DFT results

formula & space group & case & theory & result \\
\hline
perovskite SrIrO3 & - & - & r2SCAN & shear modulus μ 65 GPa \\
orthorhombic TlPO4 & Cmcm & at 300 kelvin & r2SCAN & frequency at 50% cumulative lattice thermal conductivity for 100 nm grains 64 cm⁻¹; frequency at 90% cumulative lattice thermal conductivity for 100 nm grains 223 cm⁻¹ \\
hexagonal Nd3CoAlS7 & P6_3 & - & r2SCAN & calculated density 4.69 g/cm^3 \\
Sr2ZnNi2(PO4)4 & P1 & - & r2SCAN+U & Pugh's ductility index (B/G) 2.03; v_l 5.46 km s⁻¹; transverse elastic wave velocity v_t 2.98 km s⁻¹; average sound velocity 3.32 km s⁻¹; θ_Debye 431 K; minimal lattice thermal conductivity (k_min) 1.2 W m-1 K-1 \\